crystal & symmetry & functional & remark & result \\
\hline
LaY3Au2 & #123 & MACE-MPA-0 (machine-learned potential) & - & unit cell volume 164.4 Å³; number of formula units Z 1; volume per atom 27.40 Å³ \\
Co3PdNi & #63 & EAM (force field) & - & unit cell volume (20 atoms) 239.7 Å³ \\
4H-silicon carbide & - & PET-OMAD-S (machine-learned potential) & - & unit cell volume 82.81 Å³; number of formula units Z 4; volume per atom 10.35 Å³ \\
NbW & #35 & MACE-MPA-0 (machine-learned potential) & - & unit cell volume (12 atoms) 204.8 Å³; volume per atom 17.06 Å³ \\
C16H18Cl2N2Pd & #2 & r²SCAN+rVV10 & - & unit cell volume 779.2 Å³; number of formula units Z 2 \\
titanium orthosilicate (TiSiO4) & #216 & rigid-ion Morse (force field) & - & unit cell volume (24 atoms) 480.4 Å³ \\
Gd6CrO12 & #148 & r2SCAN & - & unit cell volume (hexagonal axes) 780.9 Å³; number of formula units Z 3 \\
L21 MnIr2Ga & - & HSE12 & - & unit cell volume 223.1 Å³; number of formula units Z 4 \\
half-Heusler HfPtSn & - & HSE06 & - & unit cell volume 253.0 Å³; number of formula units Z 4 \\
B2O2S & #176 & r²SCAN+rVV10 & - & unit cell volume (Z = 6) 462.0 Å³ \\
Ba2OSe & P4/nmm & r2SCAN & - & unit cell volume (8 atoms) 236.7 Å³ \\
fluorite-type nickel disilicide & - & WC & - & unit cell volume 158.3 Å³; number of formula units Z 4 \\
K2Na2MgZn3P4 & #42 & r²SCAN+D4 & - & unit cell volume 1023 Å³; number of formula units Z 4 \\
HgWTe2 & #187 & r²SCAN+D4 & - & unit cell volume (4 atoms) 108.9 Å³ \\
GdSb17As6TeS35 & #1 & r²SCAN+rVV10 & - & unit cell volume 1475 Å³; number of formula units Z 1; volume per atom 24.59 Å³ \\
C11b TaNi2 & - & PBE & - & unit cell volume (6 atoms) 79.58 Å³ \\
MgTlO6Cl & #149 & PBEsol & doubtful: two programs disagree under PBEsol & unit cell volume (Z = 1) 98.58 Å³; volume per atom 10.95 Å³ \\
Nb3ZrTi2N6 & #123 & PBEsol & - & unit cell volume 124.4 Å³; number of formula units Z 1 \\
fluorite-type CoSi2 & Fm-3m & revPBE & - & unit cell volume (Z = 4) 156.6 Å³; volume per atom 13.05 Å³ \\
BaRu2SiP & #107 & HSE06 & - & unit cell volume (Z = 2) 198.2 Å³ \\
Cs5AuO2Te & #123 & PBEsol & - & unit cell volume (Z = 1) 336.9 Å³ \\
CoCuInSb & #31 & PET-OMat-S (machine-learned potential) & - & unit cell volume (8 atoms) 144.8 Å³ \\
Fe5O4F8 & Cmmm & r²SCAN+U & - & unit cell volume (Z = 2) 384.5 Å³; volume per atom 11.31 Å³ \\
NiPtO3 & R-3 & PBEsol & not the ground state & unit cell volume (hexagonal axes, 30 atoms) 309.7 Å³ \\
Zr4CN3 & P4/mmm & r2SCAN & - & unit cell volume (Z = 1) 98.50 Å³; volume per atom 12.31 Å³ \\
Zr4GaSiC2 & #187 & PET-OMat-S (machine-learned potential) & - & unit cell volume 133.4 Å³; number of formula units Z 1 \\
WMoSi2 & P-3m1 & PET-OMAD-S (machine-learned potential) & - & unit cell volume (4 atoms) 58.26 Å³ \\
In2PSb & #115 & PET-MAD-S 1.6 (machine-learned potential) & - & unit cell volume 120.2 Å³; number of atoms in the cell 4 \\
MnFePtNi9 & Amm2 & PET-OMat-S (machine-learned potential) & - & unit cell volume (24 atoms) 275.7 Å³ \\
Cu3GeO5 & #194 & r2SCAN & - & unit cell volume (18 atoms) 210.4 Å³ \\
β-beryllium oxide & - & MACE-MPA-0 (machine-learned potential) & - & unit cell volume 57.82 Å³; number of atoms in the cell 8 \\
Na2ScBO4 & #82 & PBEsol & - & unit cell volume (Z = 2) 188.2 Å³ \\